[DFT-r2SCAN] MgZnAl (P-62m): reflectance (450 nm) = 79 %, reflectance (550 nm) = 68 %, reflectance (633 nm) = 77 %, reflectance (650 nm) = 78 %
[r2SCAN+rVV10] Sb4Te3 (R-3m) (remark: without LO-TO splitting): highest zone-center phonon frequency = 178 cm-1
[SOGGA] CaZn2Ga2 (Fmmm): volume = 18.2 Å³/atom
[DFT-r2SCAN] Cs2ZrBr5I (I4mm), substitutional Ba on the Cs site (BaCs), 1/8 substitution (remark: doubtful: the result may have an error that comes from the set-up or the analysis): mean distance from the doped site to its 12 nearest neighbours = 3.830 Å
[r2SCAN+SOC] OsTe2 (Pnnm), electrons (remark: The undoped crystal's own electrons and holes change the coefficient by 10 μV/K or more up to 10¹⁹ per cm³ at 900 K, and the second set's often at heavier doping and lower temperature too. Those values hang on the gap, and on giving electrons and holes the same relaxation time. r2SCAN usually makes a gap too narrow. HSE06 gives these bands a gap of 1.07 eV): highest power factor over relaxation time (300 K) = 12 ×10¹⁰ W/(m K² s), highest power factor over relaxation time (600 K) = 37 ×10¹⁰ W/(m K² s), highest power factor over relaxation time (900 K) = 64 ×10¹⁰ W/(m K² s)
[PET-OMat-S (machine-learned potential)] Cu2HgSnS2Te2 (C2) (remark: without LO-TO splitting): highest zone-center phonon frequency = 287 cm-1
[PET-OMat-S (machine-learned potential)] VTaNbN3 (P3m1) (remark: without LO-TO splitting): highest zone-center phonon frequency = 550 cm-1
[r2SCAN+rVV10] La6SiP2S3 (C2/m): plasma frequency = 3.55 eV, rms Fermi velocity = 6.55 ×10⁵ m/s, resistivity times mean free path = 26.4 ×10⁻¹⁶ Ω m², lowest plasma frequency = 3.50 eV, highest plasma frequency = 3.66 eV, resistivity times mean free path along best axis = 25.8 ×10⁻¹⁶ Ω m²
[r2SCAN and r2SCAN+rVV10] BaAg2GeSe2S2 (C2) (remark: signs depend on the cell's orientation): electrons' part of the Pockels coefficient (r12) = 1.25 pm/V, electrons' part of the Pockels coefficient (r32) = -1.36 pm/V, electrons' part of the Pockels coefficient (r43) = -1.35 pm/V, electrons' part of the Pockels coefficient (r61) = 1.20 pm/V, electrons' part of the Pockels coefficient (r22) = 0.29 pm/V, electrons' part of the Pockels coefficient (r63) = -0.11 pm/V
[MPB, on r2SCAN with the gap of HSE06] Ga2GeSe (I-42d), gap: own, wavelength: 2000, height: 310: least pitch of two waveguides at 2000 nm = 1326 nm
[DFT-r2SCAN] Rh2IrPt (P4/mmm): volume = 14.2 Å³/atom
[DFT-r2SCAN] NiRhIn2 (P4/mmm): elastic constant (C11) = 178 GPa, elastic constant (C12) = 137 GPa, elastic constant (C13) = 141 GPa, elastic constant (C33) = 177 GPa, elastic constant (C44) = 77.3 GPa, elastic constant (C66) = 75.4 GPa
[r2SCAN+U] Li3MoCl6 (P-31c): energy above hull = 10 meV/atom, density = 2.67 g/cm³
[DFT-r2SCAN] LiSr2AlBi2H2(112) surface (P-4m2): surface energy = 0.57 J/m2
[r2SCAN+rVV10] KBaSeBr (P4/mmm): electron density of states mass = 0.64 m_e, effective density of conduction states at 300 K = 1.3e+19 per cm³, distance to the next conduction band = 0.46 eV, hole mass = 0.76 m_e, hole density of states mass = 2.5 m_e, effective density of valence states at 300 K = 1e+20 per cm³
[r2SCAN+rVV10 shifted to the HSE06 gap] zirconium pentatelluride (Cm): calculated onset above band gap = 0.35 eV, onset of direct absorption at 10 per μm = 1.09 eV, direct absorption at 589 nm = 63 per μm, efficiency of an ideal solar cell 0.5 μm thick by direct absorption = 14.8 %